At the r2SCAN level, half-Heusler NiTiGe shows a calculated band gap of 0.75 eV.

According to HSE06, In4N3P (P3m1) has a calculated band gap of 0.00 eV.

According to M08-HX, NbSr2N3 (C2/c, #15) ((001) plane strained biaxially by +1%) (remark: doubtful: the step to a band edge, which was taken from another method's bands, may not hold here) has a calculated band gap of 5.71 eV.

According to GW (G₀W₀@PBEsol), C7H6N4Se3 (P-1, #2) (at the lattice parameters of C7H6N4S3) has a calculated band gap of 2.91 eV.

According to HSE06, PtSr2O4 (I41/acd, #142) has a calculated band gap of 2.03 eV.

At the BLYP level, SrAlPdGe2 (I-4m2) shows a calculated band gap of 0.00 eV.

According to HSE06, TiS2I2 (C2/m, #12) has a calculated band gap of 1.60 eV.

At the r2SCAN+D3(BJ) level, Sc4S (R-3m) shows a calculated band gap of 0.00 eV.

According to DD-r2SCANH with spin-orbit coupling, LuHf2O5I (P21/c) has a calculated band gap of 4.72 eV.

At the HISS level, PdSr2 (I4/mcm, #140) shows a calculated band gap of 0.00 eV.

At the DD-RSH-CAM with spin-orbit coupling level, ordered CdTe0.8S0.2 (P3m1, #156) shows a calculated band gap of 1.20 eV.

According to HSE06, Al3GaYN5 (Imm2, #44) ((100) plane strained biaxially by +1.5%) has a calculated band gap of 3.09 eV.